Calculations on Na3H2F (space group I4/mmm) with r2SCAN+D4 yield a low-frequency dielectric constant of 7.
Calculations on RuIrZnGe (space group F-43m) with r²SCAN yield a λ at the reflectance dip of 740 nm and a R_min at the reflectivity dip of 33 %.
Calculations on a neutral Ge-on-C antisite in SnGe7C2 (space group I-4m2) (50-atom cell) with DFT-LDA yield an electronic density of states near the Fermi level (within about 0.4 eV) of 0.208 states/eV per atom.
With r2SCAN+rVV10, we obtain for Cs2OsOCl5 (space group I4mm) a formation energy per atom of -1.5 eV atom⁻¹.
With r²SCAN, we obtain for La2Ni2Ga (space group Immm) a formation energy per atom of -0.5 eV atom⁻¹.
Calculations on titanium on the tantalum site (Ti_Ta) in 1:2 ordered perovskite Ba3MgTa2O9 with r2SCAN with HSE06 band edges yield an acceptor ionization energy (0/1−) of 0.97 eV and an acceptor level (0/1−) below Ec of 3.89 eV.
With r2SCAN shifted to the HSE06 gap, we obtain for Ag2AlSbS4 (space group P1) a calculated onset energy in excess of the band gap Eg of 0.34 eV, an optical absorption edge at 10 μm⁻¹ (direct transitions only) of 2.77 eV, a direct contribution to the absorption coefficient at 589 nm of 0.00 per μm and a photovoltaic efficiency limit of a 0.5 μm film from direct optical transitions of 14.6 %.
With r2SCAN+U, we obtain for CaV2O4 (space group Fddd) an energy separation to the next valence band of the same spin of 0.01 eV.
Calculations on Sn on In's site in ZnInGaO4 (space group R3m) (in the growth that favours it most) with r2SCAN with HSE06 band edges (remark: further charges may be stable) yield a formation energy at the VBM for charge state +1 of -2.81 eV and a formation energy at the VBM for charge state 0 of 0.17 eV.
With r²SCAN, we obtain for Ca2Pt2Al3 (space group C2/m) a bandwidth of hyperbolic dispersion of 0.00 eV and a ⟨ε2^inter⟩ (800–2500 nm) of 28.
Calculations on Sc2HfN3 (space group P-3m1) with r²SCAN yield a mean atomic volume of 11 Å³ per atom.
With r2SCAN+rVV10, we obtain for Rb4NaAt5 (space group R-3m) an EFG Vzz (Na) of 0.24 ×10²¹ V/m², an asymmetry parameter of the electric field gradient at Na of 0.00, a modulus of the sodium nuclear quadrupole coupling e²Qq/h of 0.598 MHz and a highest pure quadrupole resonance frequency of sodium of 0.299 MHz.
Calculations on S vacancy in Cs3Tb2DyS6 (space group C2/m) (site 4i at 0.23 0 0.68) with r2SCAN+rVV10 with HSE06 band edges (remark: further charges may be stable) yield a zero-phonon line (ZPL) for hole capture at q = +1 of 1.89 eV, a relaxation energy for hole capture in charge state +1 of 0.68 eV, an average phonon energy for hole capture in charge state +1 of 21 meV, a lower limit on the Huang–Rhys factor for hole capture by a center of charge +1 of 33.1, a classical energy barrier for hole capture by multiphonon emission at charge +1 of 0.54 eV and a peak emission energy Eem for hole capture at charge +1 (if radiative) of 1.21 eV.
With Meep, on r2SCAN, we obtain for BaMg4Si3 (space group P4/mmm) a wire-grid polarizer extinction ratio at 365 nm of 38.0 dB and a WGP transmission T (λ = 365 nm) of 65 %.
Calculations on ZrCo6Ge6 (space group Immm) with r²SCAN yield a mean Bader effective charge QB of Zr of 1.58 e, a mean Bader effective charge QB of Co of -0.18 e and a mean Bader effective charge QB of Ge of -0.08 e.
Calculations on chalcopyrite LiAlTe2 with r²SCAN yield a lattice contribution to the thermal conductivity along a at room temperature (Boltzmann transport, r2SCAN functional) of 6.41 W m⁻¹ K⁻¹, a b-axis lattice thermal conductivity at room temperature from the Boltzmann transport equation with r2SCAN of 6.41 W m⁻¹ K⁻¹, a c-axis lattice thermal conductivity at room temperature from the Boltzmann transport equation with r2SCAN of 8.59 W m⁻¹ K⁻¹, a mean free path above which phonons carry half of the heat at room temperature (Boltzmann transport, r²SCAN) of 115.1 nm, an isotropic average of the lattice thermal conductivity tensor at room temperature without isotopic disorder (phonon Boltzmann equation, r2SCAN meta-GGA) of 7.44 W m⁻¹ K⁻¹ and a r2SCAN BTE 4ph share of heat-carrying phonon scattering at room temperature of 14.4 %.